Calculated properties

crystal  space group  theory  unit cell volume (8 atoms) [Å³]
Sc$_{2}$In$_{3}$Pb$_{3}$  P-4m2  r2SCAN  200.9